Simulation summary

HSE06 + spin-orbit coupling gives copper cadmium germanium sulfide (Cu2CdGeS4) in I-42m a undoped conductivity over relaxation time (900 K) of 0.00032 ×10¹⁸ per Ω m s.

r²SCAN + spin-orbit coupling predicts that Ba3ThSe7 in Imm2 (remark: The undoped crystal's own electrons and holes change the coefficient by 10 μV/K or more up to 10¹⁹ per cm³ at 900 K, and the second set's often at heavier doping and lower temperature too. Those values hang on the gap, and on giving electrons and holes the same relaxation time. r2SCAN usually makes a gap too narrow. HSE06 gives these bands a gap of 1.72 eV) has a undoped conductivity over relaxation time (600 K) of 0.00022 ×10¹⁸ per Ω m s and a undoped conductivity over relaxation time (900 K) of 0.017 ×10¹⁸ per Ω m s.

HSE06 + spin-orbit coupling gives AgAl3As2Te2 in P-4m2 a undoped conductivity over relaxation time (900 K) of 0.0013 ×10¹⁸ per Ω m s.

HSE06 + spin-orbit coupling predicts that AgHgSbSe2 in P21/m has a undoped conductivity over relaxation time (best conducting, 300 K) of 0.0049 ×10¹⁸ per Ω m s, a undoped conductivity over relaxation time (best conducting, 600 K) of 0.50 ×10¹⁸ per Ω m s, a undoped conductivity over relaxation time (best conducting, 900 K) of 2.9 ×10¹⁸ per Ω m s, a undoped conductivity over relaxation time (second, 300 K) of 0.0048 ×10¹⁸ per Ω m s, a undoped conductivity over relaxation time (second, 600 K) of 0.38 ×10¹⁸ per Ω m s and a undoped conductivity over relaxation time (second, 900 K) of 1.9 ×10¹⁸ per Ω m s.

r²SCAN + spin-orbit coupling gives perovskite BaZrS3 in Pnma (remark: The undoped crystal's own electrons and holes change the coefficient by 10 μV/K or more up to 10¹⁸ per cm³ at 900 K, and the second set's often at heavier doping and lower temperature too. Those values hang on the gap, and on giving electrons and holes the same relaxation time. r2SCAN usually makes a gap too narrow. HSE06 gives these bands a gap of 1.75 eV) a undoped conductivity over relaxation time (a, 900 K) of 0.0052 ×10¹⁸ per Ω m s, a undoped conductivity over relaxation time (b, 900 K) of 0.0073 ×10¹⁸ per Ω m s and a undoped conductivity over relaxation time (c, 900 K) of 0.0048 ×10¹⁸ per Ω m s.

HSE06 + spin-orbit coupling gives BaIn2P2 in P21/m a undoped conductivity over relaxation time (best conducting, 600 K) of 0.00090 ×10¹⁸ per Ω m s, a undoped conductivity over relaxation time (best conducting, 900 K) of 0.035 ×10¹⁸ per Ω m s, a undoped conductivity over relaxation time (second, 600 K) of 0.00044 ×10¹⁸ per Ω m s, a undoped conductivity over relaxation time (second, 900 K) of 0.015 ×10¹⁸ per Ω m s, a undoped conductivity over relaxation time (third, 600 K) of 0.00011 ×10¹⁸ per Ω m s and a undoped conductivity over relaxation time (third, 900 K) of 0.0041 ×10¹⁸ per Ω m s.

r²SCAN + spin-orbit coupling predicts that PdAu2F6 in P-1 (remark: The undoped crystal's own electrons and holes change the coefficient by 10 μV/K or more up to 10²⁰ per cm³ at 600 K and up to 10²¹ at 900 K, and the second set's often at heavier doping and lower temperature too. Those values, of which some even have their sign reversed, hang on the gap, and on giving electrons and holes the same relaxation time. r2SCAN usually makes a gap too narrow. HSE06 gives these bands a gap of 1.90 eV; The holes are so heavy that they may hop rather than move in bands, which the calculation assumes) has a undoped conductivity over relaxation time (best conducting, 300 K) of 0.00069 ×10¹⁸ per Ω m s, a undoped conductivity over relaxation time (best conducting, 600 K) of 0.27 ×10¹⁸ per Ω m s, a undoped conductivity over relaxation time (best conducting, 900 K) of 2.2 ×10¹⁸ per Ω m s, a undoped conductivity over relaxation time (second, 300 K) of 0.00023 ×10¹⁸ per Ω m s, a undoped conductivity over relaxation time (second, 600 K) of 0.088 ×10¹⁸ per Ω m s and a undoped conductivity over relaxation time (second, 900 K) of 0.73 ×10¹⁸ per Ω m s.

HSE06 + spin-orbit coupling gives Sr3P4 in Fdd2 a undoped conductivity over relaxation time (900 K) of 0.0014 ×10¹⁸ per Ω m s.